Calculated properties

crystal & symmetry & system & theory & α_HSE06(193 nm) [per μm] & HSE06 high-frequency dielectric constant in the independent-particle approximation & constringence from HSE06 hybrid-functional bands \\
\hline
LiTl₂MoF₆ & #225 & wavelength: 193 & HSE06 with independent particles & 31.24 & 3.20 & 36.9 \\